Calculated properties

Crystal  Space group  Theory  Result
TiCl2  P-3m1  r2SCAN  root mean square Fermi velocity 3.57 10⁵ m/s; a-axis plasma frequency 4.32 eV; ħω_p,b 4.32 eV; ω$_p$,c 0.87 eV
Ti$_5$Ta$_2$Re$_3$Ni$_2$Cu$_6$  P4/mmm  r2SCAN  root mean square Fermi velocity 3.88 10⁵ m/s
Pb$_2$SnAs$_2$  R$\bar{3}$m  r2SCAN  root mean square Fermi velocity 8.37 10⁵ m/s; a-axis plasma frequency 3.56 eV; ħω_p,b 3.56 eV; ω$_p$,c 4.66 eV